compound, symmetry, functional, result
ordered In0.5Ga0.5P0.25As0.5Sb0.25, Pmm2, PBEsol, conventional cell volume 208.8 Å³; number of atoms in the cell 8
CuRu2P2I2, F-43m, PBE, conventional cell volume 1202 Å³; number of atoms in the cell 56
WCoB2, Pnma, r2SCAN, conventional cell volume (16 atoms) 145.0 Å³; volume per atom 9.060 Å³
Ca4GeN4, P21/c, r2SCAN, conventional cell volume 553.7 Å³; number of atoms in the cell 36
RbIrTe2, R-3m, r2SCAN, conventional cell volume (hexagonal axes) 354.3 Å³; number of formula units Z 3
Hf2ZrSiO8, Cmmm, PET-OMat-S (machine-learned potential), conventional cell volume (Z = 2) 276.5 Å³
CsPd2P2, I4/mmm, r²SCAN+rVV10, conventional cell volume 236.3 Å³; number of atoms in the cell 10; volume per atom 23.63 Å³
DyMgCo3Ni, R3m, r2SCAN, "conventional cell volume (hexagonal axes, Z = 3) 256.0 Å³"
Ni8GeSi7, R3, SevenNet-l3i5 (machine-learned potential), conventional cell volume (hexagonal axes) 561.8 Å³; number of formula units Z 3; volume per atom 11.70 Å³
La2O3, C2/m, r2SCAN, conventional cell volume (Z = 4) 358.8 Å³; volume per atom 17.94 Å³
Y6O8(O2), C2/m, r2SCAN, conventional cell volume 456.6 Å³; number of formula units Z 2
LaCuO3, Pbcm, r2SCAN, conventional cell volume (20 atoms) 277.9 Å³; volume per atom 13.90 Å³
fluorite-type LuH2, -, PBEsol, conventional cell volume (12 atoms) 122.3 Å³; volume per atom 10.19 Å³
Sr2CaPdAl3Ge2, Amm2, MACE-MPA-0 (machine-learned potential), conventional cell volume 408.9 Å³; number of formula units Z 2
VFe2Pt, P4/mmm, r2SCAN, conventional cell volume 52.56 Å³; number of formula units Z 1
Al3P3N8, P-6, SevenNet-l3i5 (machine-learned potential), conventional cell volume 153.0 Å³; number of atoms in the cell 14
CuAgSe4O10, P-1, HSE06+D3(BJ), conventional cell volume 229.7 Å³; number of atoms in the cell 16; volume per atom 14.36 Å³
CuAgC8N6, Cm, r²SCAN+D3(BJ), conventional cell volume 452.6 Å³; number of formula units Z 2
RbKNaAgF6, F-43m, SOGGA, conventional cell volume (Z = 4) 628.9 Å³
In5AsP3Sb, P1, r2SCAN, conventional cell volume 279.5 Å³; number of formula units Z 1
Sr8RuPt3, Pm-3m, PBEsol, conventional cell volume (Z = 1) 379.8 Å³
scheelite CaWO4, -, LDA, conventional cell volume (24 atoms) 291.9 Å³
K4CrSe2Cl3, P3m1, r²SCAN+rVV10, conventional cell volume 529.4 Å³; number of formula units Z 2
W6C5, C2/m, r2SCAN, conventional cell volume 241.5 Å³; number of formula units Z 2; volume per atom 10.98 Å³
B2O3, Cc, r²SCAN0, conventional cell volume 140.8 Å³; number of atoms in the cell 20
Y4Ni3Ag, Pmm2, r2SCAN, conventional cell volume (Z = 1) 169.1 Å³
Hg3HfSe2Br6, P21/c, PET-OMAD-S (machine-learned potential), conventional cell volume 709.0 Å³; number of atoms in the cell 24
scrutinyite-type SnO2, -, r²SCAN+rVV10, conventional cell volume (Z = 4) 141.4 Å³
monoclinic NaOH, -, SevenNet-0 (machine-learned potential), conventional cell volume 67.63 Å³; number of formula units Z 2; volume per atom 11.27 Å³
NaHgAlCl4, P21/m, r²SCAN+rVV10, conventional cell volume (14 atoms) 406.3 Å³
Cu2Bi2O2SSe, P4mm, MACE-MPA-0+D3(BJ) (machine-learned potential), conventional cell volume 130.9 Å³; number of atoms in the cell 8
Cu3NbSe2S2, Cmm2, PBE, conventional cell volume 357.4 Å³; number of formula units Z 2; volume per atom 22.34 Å³